With MACE-MPA-0 (machine-learned potential), we obtain for Sn5Ge2C3 (R3m) a volume of the unit cell (hexagonal axes, Z = 3) of 636.3 Å³. Calculations on MoZn2 (P63/mmc) with PBEsol yield a volume of the unit cell (12 atoms) of 161.6 Å³. Calculations on CaNi$_{5}$Sb$_{3}$ (#63) with r2SCAN yield a volume of the unit cell of 623.2 Å³, a number of formula units Z of 4 and a volume per atom of 17.31 Å³. Calculations on pyrochlore Lu2Ti2O7 (Fd-3m) with HSE06 yield a volume of the unit cell of 997.9 Å³ and a number of formula units Z of 8. With LDA, we obtain for molybdenum (Mo) a volume of the unit cell (2 atoms) of 30.01 Å³. Calculations on AgAlPbO$_{4}$ (#82) with MACE-MPA-0 (machine-learned potential) yield a volume of the unit cell (Z = 6) of 728.1 Å³. With optB86b-vdW, we obtain for PtPdGeSi (#31) a volume of the unit cell (Z = 2) of 126.7 Å³ and a volume per atom of 15.84 Å³. Calculations on HfVTi$_{2}$O$_{8}$ (#25) with MACE-MPA-0+D3(BJ) (machine-learned potential) yield a volume of the unit cell (Z = 1) of 120.6 Å³ and a volume per atom of 10.05 Å³.